Simulation summary

Formula	Space group	Functional	Self-trapping energy EST for electrons [eV]	Electron polaron level depth (E_CBM − ε_pol) [eV]	Depth of the small electron polaron state localised on tantalum [eV]
Li7AlTa2O10	P-1	DFT-r2SCAN	0.92	2.33	2.33